First-principles data

According to r2SCAN, MgAg2In (space group P4/mmm, no. 123) (remark: metallic, and in good metals electrons carry most of the heat) has a bulk over shear modulus of 3.59, a longitudinal sound speed of 3.55 km/s, a transverse sound speed of 1.60 km/s, a mean sound speed of 1.80 km/s, a Debye temperature of 201 K and a minimum lattice thermal conductivity of 0.53 W/(m K).
At the r2SCAN level, Y3CuGeSe7 (space group P6_3, no. 173) shows a bulk over shear modulus of 2.08, a longitudinal sound speed of 4.01 km/s, a transverse sound speed of 2.17 km/s, a mean sound speed of 2.42 km/s, a Debye temperature of 252 K and a minimum lattice thermal conductivity of 0.57 W/(m K).
According to r2SCAN, MgAg3Au4 (space group I4/mmm, no. 139) (remark: metallic, and in good metals electrons carry most of the heat) has a bulk over shear modulus of 3.98, a longitudinal sound speed of 3.43 km/s, a transverse sound speed of 1.49 km/s, a mean sound speed of 1.68 km/s, a Debye temperature of 194 K and a minimum lattice thermal conductivity of 0.53 W/(m K).
At the r2SCAN level, Zr6ZnSb2 (space group P-62m, no. 189) (remark: metallic, and in good metals electrons carry most of the heat) shows a bulk over shear modulus of 1.77, a longitudinal sound speed of 5.32 km/s, a transverse sound speed of 3.02 km/s, a mean sound speed of 3.35 km/s, a Debye temperature of 357 K and a minimum lattice thermal conductivity of 0.81 W/(m K).
According to r²SCAN+U, Na7Co2O6 (space group Cc, no. 9) has a bulk over shear modulus of 2.32, a longitudinal sound speed of 5.18 km/s, a transverse sound speed of 2.71 km/s, a mean sound speed of 3.03 km/s, a Debye temperature of 373 K and a minimum lattice thermal conductivity of 1.0 W/(m K).
At the r2SCAN level, La2Pd3CuGe4 (space group P-4m2) (remark: metallic, and in good metals electrons carry most of the heat) shows a bulk over shear modulus of 2.70, a longitudinal sound speed of 4.54 km/s, a transverse sound speed of 2.26 km/s, a mean sound speed of 2.53 km/s, a Debye temperature of 282 K and a minimum lattice thermal conductivity of 0.70 W/(m K).
According to r²SCAN+rVV10, rock-salt SnSe has a bulk over shear modulus of 1.70, a longitudinal sound speed of 4.04 km/s, a transverse sound speed of 2.32 km/s, a mean sound speed of 2.57 km/s, a Debye temperature of 256 K and a minimum lattice thermal conductivity of 0.54 W/(m K). As measured, SnSe (Pnma) has a transverse speed of sound of 1250 m/s (ultrasonic pulse echo). As measured, SnSe (orthorhombic, Pnma) has a Debye temperature of 210 K (80 K). As measured, SnSe (α, Pnma) has a longitudinal speed of sound of 2.717 km/s.
According to r2SCAN, PtGaO2 (space group R-3m) (remark: metallic, and in good metals electrons carry most of the heat) has a bulk over shear modulus of 2.31, a longitudinal sound speed of 5.61 km/s, a transverse sound speed of 2.94 km/s, a mean sound speed of 3.29 km/s, a Debye temperature of 438 K and a minimum lattice thermal conductivity of 1.3 W/(m K).